When Ti2Cu in Fd-3m, #227 is calculated with PBEsol, the volume is 15.0 Å³ per atom.
When KVTeO6 in P-31c, #163 is calculated with r2SCAN shifted to the HSE06 gap, the onset of direct absorption at 1 per μm is 3.54 eV, the calculated onset above band gap is 0.52 eV, the onset of direct absorption at 10 per μm is 3.77 eV, the direct absorption at 589 nm is 0.00 per μm and the efficiency of an ideal solar cell 0.5 μm thick by direct absorption is 1.2 %.
When TlBeCrTe3 in P21/m is calculated with r2SCAN+rVV10, the electron mass (along b) is 1.3 m_e, the electron mass (at 2° from c) is 2.6 m_e and the electron mass (at 2° from the normal to the bc plane) is 5.9 m_e.
We ran r2SCAN on Ca2Zn4SiGe3 in Amm2, #38 and found that its density of states within about 0.4 eV of the Fermi level is 0.226 states/eV per atom and its highest zone-centre vibration of the computed cell is 364.0 cm⁻¹.
We ran r2SCAN on La6MgAg5 in Immm, #71 and found that its plasma frequency is 3.55 eV, its rms Fermi velocity is 4.23 ×10⁵ m/s, its resistivity times mean free path is 17.6 ×10⁻¹⁶ Ω m², its lowest plasma frequency is 3.28 eV, its highest plasma frequency is 3.85 eV and its resistivity times mean free path along best axis is 14.8 ×10⁻¹⁶ Ω m².
We ran r2SCAN on C replacing Si paired with a vacant Ge site (CSi–VGe) in zinc-blende Si0.5Ge0.5 in F-43m, #216 (an ordered alloy) (remark: C_Si–v_Ge(-2) can rearrange into a lower defect; C_Si(0) can rearrange into a lower defect; v_Ge(-2) can rearrange into a lower defect) and found that its binding energy (positive if they attract) (C_Si(0) + v_Ge(-2) → C_Si–v_Ge(-2)) is 0.37 eV.
When Cu3Fe2(SeO3)6 in P2_1/c, #14 is calculated with r2SCAN+U, the energy above hull is 0.0 meV/atom and the density is 4.53 g/cm³.
When Tl3ThF7 in Cmcm, #63 is calculated with r2SCAN, the vibrational free energy (50 K) is 29 meV/atom, the vibrational free energy (100 K) is 23 meV/atom, the vibrational free energy (200 K) is -2 meV/atom, the vibrational free energy (298 K) is -37 meV/atom, the vibrational free energy (600 K) is -187 meV/atom and the vibrational free energy (1000 K) is -445 meV/atom.
We ran PBEsol on TaRu2Cu in Fm-3m, #225 and found that its elastic Debye temperature is 342.2 K.
When Cu3Si (tricopper silicide) in Pmmn, #59 is calculated with r2SCAN, the reflectance (450 nm) is 52 %, the reflectance (550 nm) is 41 %, the reflectance (633 nm) is 41 % and the reflectance (650 nm) is 46 %.
When C26H36NiO4P2 in P-1, #2 is calculated with r2SCAN+rVV10 shifted to the HSE06 gap, the onset of direct absorption at 1 per μm is 3.74 eV, the calculated onset above band gap is 0.46 eV, the onset of direct absorption at 10 per μm is 3.80 eV, the direct absorption at 589 nm is 0.00 per μm and the efficiency of an ideal solar cell 0.5 μm thick by direct absorption is 0.7 %.
We ran r2SCAN on MgMnAu4Al2 in R-3m, #166 and found that its sizes of spin moments (with spin-orbit coupling, Mn) is 4.08 μB.